Ag3 Ga6 Zn1 (space group P-3m1)
functional: DFT (r2SCAN)
ε2 at 3 eV excluding the intraband (Drude) term: 10
ε2 at 5 eV excluding the intraband (Drude) term: 2.5

Li2PdPb2 (space group Fddd)
functional: DFT (r2SCAN)
ε2 at 3 eV excluding the intraband (Drude) term: 9.7
ε2 at 5 eV excluding the intraband (Drude) term: 5.5

As2 Rh1 Zr6 (space group P-62m)
functional: DFT (r2SCAN)
ε2 at 3 eV excluding the intraband (Drude) term: 12
ε2 at 5 eV excluding the intraband (Drude) term: 12

In1 La3 Te2 (space group Immm)
functional: r2SCAN+rVV10
ε2 at 3 eV excluding the intraband (Drude) term: 5.4
ε2 at 5 eV excluding the intraband (Drude) term: 7.3

Ga2 Ir1 (space group Pnma)
functional: DFT (r2SCAN)
ε2 at 3 eV excluding the intraband (Drude) term: 19
ε2 at 5 eV excluding the intraband (Drude) term: 14

Cu2 Ru1 Zr3 (space group P4/mmm)
functional: DFT (r2SCAN)
ε2 at 0.5 eV excluding the intraband (Drude) term: 74
ε2 at 0.75 eV excluding the intraband (Drude) term: 47
ε2 at 1 eV excluding the intraband (Drude) term: 33
ε2 at 1.25 eV excluding the intraband (Drude) term: 27
ε2 at 1.5 eV excluding the intraband (Drude) term: 27
ε2 at 2 eV excluding the intraband (Drude) term: 19

N5 O2 Zr5 (space group C2/m)
functional: DFT (r2SCAN)
ε2 at 0.5 eV excluding the intraband (Drude) term: 1.0
ε2 at 0.75 eV excluding the intraband (Drude) term: 2.2
ε2 at 1 eV excluding the intraband (Drude) term: 2.5
ε2 at 1.25 eV excluding the intraband (Drude) term: 2.4
ε2 at 1.5 eV excluding the intraband (Drude) term: 3.4
ε2 at 2 eV excluding the intraband (Drude) term: 3.0

Cu1 La2 Pd3 Si4 (space group P-4m2)
functional: DFT (r2SCAN)
ε2 at 3 eV excluding the intraband (Drude) term: 9.1
ε2 at 5 eV excluding the intraband (Drude) term: 7.1

Ir1 Mn2 Si1 (space group F-43m)
functional: DFT (r2SCAN)
ε2 at 0.5 eV excluding the intraband (Drude) term: 41
ε2 at 0.75 eV excluding the intraband (Drude) term: 32
ε2 at 1 eV excluding the intraband (Drude) term: 33
ε2 at 1.25 eV excluding the intraband (Drude) term: 20
ε2 at 1.5 eV excluding the intraband (Drude) term: 23
ε2 at 2 eV excluding the intraband (Drude) term: 18

Au1 Hf1 Pt1 (space group P4/mmm)
functional: DFT (r2SCAN)
ε2 at 3 eV excluding the intraband (Drude) term: 18
ε2 at 5 eV excluding the intraband (Drude) term: 15

Al4 Ru1 (space group Cm)
functional: DFT (r2SCAN)
ε2 at 3 eV excluding the intraband (Drude) term: 22
ε2 at 5 eV excluding the intraband (Drude) term: 14

Mg1 Sc1 Zr2 (space group P4/mmm)
functional: DFT (r2SCAN)
ε2 at 0.5 eV excluding the intraband (Drude) term: 70
ε2 at 0.75 eV excluding the intraband (Drude) term: 34
ε2 at 1 eV excluding the intraband (Drude) term: 26
ε2 at 1.25 eV excluding the intraband (Drude) term: 27
ε2 at 1.5 eV excluding the intraband (Drude) term: 29
ε2 at 2 eV excluding the intraband (Drude) term: 24